r²SCAN+U gives Cl6Cs2MgV (space group P-3m1) a maximum local moment m_max of 2.49 μ_B, a μ0M of 0.00 T and a magnetic energy difference ΔE = E_other − EFM (lowest-energy other order) of -1 meV per magnetic atom.